First-principles data

Crystal  Space group  System  Method  Remark  Midgap formation energy [eV]
tetragonal TiCu2Rb2S4  P42/mcm, #132  Mg dopant on a Cu site, in the growth regime where the defect forms most readily  r2SCAN with HSE06 band edges  further charges may be stable  0.78